DFT results

## Ge3TeSe2 (space group P3m1)
r2SCAN + spin-orbit coupling results
remark: The undoped crystal's own electrons and holes change the coefficient by 10 μV/K or more up to 10¹⁸ per cm³ at 600 K and up to 10¹⁹ at 900 K, and the second set's often at heavier doping and lower temperature too. Those values, of which some even have their sign reversed, hang on the gap, and on giving electrons and holes the same relaxation time. r2SCAN usually makes a gap too narrow. HSE06 gives these bands a gap of 0.55 eV
S_undoped(600 K) with DOS scattering: -202 uV/K
S_undoped(900 K) with DOS scattering: -138 uV/K

## barium triselenide (BaSe₃) (space group #113)
HSE06 + spin-orbit coupling results
S_undoped(900 K) with DOS scattering: -976 uV/K

## CuGe₂P₃ (space group #9)
HSE06 + spin-orbit coupling results
S_undoped(300 K) with DOS scattering: -336 uV/K
S_undoped(600 K) with DOS scattering: -275 uV/K
S_undoped(900 K) with DOS scattering: -206 uV/K

## As₂Se₂S (space group #12)
r2SCAN + spin-orbit coupling results
remark: The undoped crystal's own electrons and holes change the coefficient by 10 μV/K or more up to 10¹⁹ per cm³ at 900 K, and the second set's often at heavier doping and lower temperature too. Those values hang on the gap, and on giving electrons and holes the same relaxation time. r2SCAN usually makes a gap too narrow. HSE06 gives these bands a gap of 1.18 eV
S_undoped(600 K) with DOS scattering: -696 uV/K
S_undoped(900 K) with DOS scattering: -472 uV/K

## CuPtGaO4 (space group Imma)
r2SCAN + spin-orbit coupling results
remark: The undoped crystal's own electrons and holes change the coefficient by 10 μV/K or more up to 10¹⁹ per cm³ at 600 K and up to 10²⁰ at 900 K, and the second set's often at heavier doping and lower temperature too. Those values, of which some even have their sign reversed, hang on the gap, and on giving electrons and holes the same relaxation time. r2SCAN usually makes a gap too narrow. HSE06 gives these bands a gap of 1.43 eV; The holes are so heavy that they may hop rather than move in bands, which the calculation assumes
S_undoped(300 K) with DOS scattering: -813 uV/K
S_undoped(600 K) with DOS scattering: -396 uV/K
S_undoped(900 K) with DOS scattering: -257 uV/K

## PtGe₂Te₂Se₂ (space group #12)
r2SCAN + spin-orbit coupling results
remark: The undoped crystal's own electrons and holes change the coefficient by 10 μV/K or more up to 10¹⁸ per cm³ at 300 K, up to 10¹⁹ at 600 K and up to 10²⁰ at 900 K, and the second set's often at heavier doping and lower temperature too. Those values, of which some even have their sign reversed, hang on the gap, and on giving electrons and holes the same relaxation time. r2SCAN usually makes a gap too narrow. HSE06 gives these bands a gap of 0.40 eV
S_undoped(300 K) with DOS scattering: -216 uV/K
S_undoped(600 K) with DOS scattering: -116 uV/K
S_undoped(900 K) with DOS scattering: -71 uV/K

## LuIr3B2 (space group P6/mmm)
r2SCAN + spin-orbit coupling results
remark: The undoped crystal's own electrons and holes change the coefficient by 10 μV/K or more up to 10²¹ per cm³ at 300 K, up to 10²¹ at 600 K and up to 10²¹ at 900 K, and the second set's often at heavier doping and lower temperature too. Those values, of which some even have their sign reversed, hang on the overlap, and on giving electrons and holes the same relaxation time. r2SCAN can close a real gap
S_undoped(300 K) with DOS scattering: -12 uV/K
S_undoped(600 K) with DOS scattering: -16 uV/K
S_undoped(900 K) with DOS scattering: -25 uV/K

## Ba₄PdO₆ (space group #167)
r2SCAN + spin-orbit coupling results
S_undoped(900 K) with DOS scattering: 853 uV/K

## Be2SnGeAs4 (space group I-4)
HSE06 + spin-orbit coupling results
S_undoped(600 K) with DOS scattering: 417 uV/K
S_undoped(900 K) with DOS scattering: 263 uV/K

## Rb₂CuVS₄ (space group #70)
r2SCAN + spin-orbit coupling results
remark: The undoped crystal's own electrons and holes change the coefficient by 10 μV/K or more up to 10¹⁸ per cm³ at 900 K, and the second set's often at heavier doping and lower temperature too. Those values hang on the gap, and on giving electrons and holes the same relaxation time. r2SCAN usually makes a gap too narrow
S_undoped(900 K) with DOS scattering: 326 uV/K

## Na₂CuAs (space group #63)
HSE06 + spin-orbit coupling results
S_undoped(600 K) with DOS scattering: -444 uV/K
S_undoped(900 K) with DOS scattering: -396 uV/K

## BaIn₂Te₄ (space group #66)
r2SCAN + spin-orbit coupling results
remark: The undoped crystal's own electrons and holes change the coefficient by 10 μV/K or more up to 10¹⁸ per cm³ at 900 K, and the second set's often at heavier doping and lower temperature too. Those values hang on the gap, and on giving electrons and holes the same relaxation time. r2SCAN usually makes a gap too narrow. HSE06 gives these bands a gap of 1.40 eV
S_undoped(600 K) with DOS scattering: -889 uV/K
S_undoped(900 K) with DOS scattering: -593 uV/K